Q: What does perturbation theory (r2SCAN) give for monoclinic AgAl4InTe8 (#5)?
A: The high-frequency dielectric constant ε∞ used in the AMSET calculation is 7.8.

Q: What does perturbation theory (r2SCAN) give for BiRhS (P213)?
A: The high-frequency dielectric constant ε∞ used in the AMSET calculation is 24.3.

Q: What does perturbation theory (r2SCAN) give for rhombohedral MgO3Sb (#146)?
A: The high-frequency dielectric constant ε∞ used in the AMSET calculation is 4.5.